Simulation summary

r²SCAN predicts that Ir2Cu3Al3 [P3m1] has a unit cell volume of 114.3 Å³, a number of formula units Z of 1 and a volume per atom of 14.28 Å³.

SevenNet-l3i5 (machine-learned potential) gives AgInHf2O6 [P4/mmm] a cell volume V of 136.0 Å³ and a number of formula units Z of 1.

MS2 predicts that cubic SrF2 [Fm-3m] has a unit cell volume (12 atoms) of 195.2 Å³ and a volume per atom of 16.26 Å³.

optB88-vdW gives C10H10AuN2S8 [P-1, #2] a volume of the unit cell (62 atoms) of 821.5 Å³.

LDA gives body-centered cubic niobium a volume of the conventional unit cell of 33.98 Å³ and a number of atoms in the cell of 2.

r2SCAN+rVV10 gives Cu2SnO5 [C2/c, #15] a volume of the conventional unit cell of 328.0 Å³, a number of atoms in the cell of 32 and a volume per atom of 10.25 Å³.

PBEsol predicts that CuGePTe [R3m, #160] has a cell volume V (hexagonal axes) of 273.3 Å³ and a number of formula units Z of 3.

BEEF-vdW predicts that Ti4VN4 [I4/m] has a unit cell volume of 186.2 Å³ and a number of formula units Z of 2.

PBEsol gives AuBO2 [Cc, #9] (remark: doubtful: two programs disagree under PBEsol) a volume of the unit cell (Z = 4) of 225.1 Å³.

HSE06 gives BeMg4SSe4 [R3m] a unit-cell volume (hexagonal axes) of 711.1 Å³ and a number of formula units Z of 3.

SevenNet-0 (machine-learned potential) gives TaVO5 [I4mm, #107] a cell volume V (14 atoms) of 246.7 Å³ and a volume per atom of 17.62 Å³.

SevenNet-0 (machine-learned potential) gives Ca2PbSnO6 [P4/mmm, #123] a cell volume V (Z = 1) of 143.3 Å³.

PET-OMat-S (machine-learned potential) gives Hg2ZnTe3 [P-3m1, #164] a volume of the conventional unit cell (6 atoms) of 165.4 Å³ and a volume per atom of 27.56 Å³.

r2SCAN+rVV10 gives La2Y2O [P4/mmm, #123] a unit-cell volume (5 atoms) of 132.5 Å³.

MS0 predicts that Mg2CdZnSe4 [R3m, #160] has a volume of the unit cell (hexagonal axes) of 625.8 Å³ and a number of formula units Z of 3.

PBE gives PdAg2Au [P4/mmm, #123] a volume of the conventional unit cell of 68.48 Å³, a number of atoms in the cell of 4 and a volume per atom of 17.12 Å³.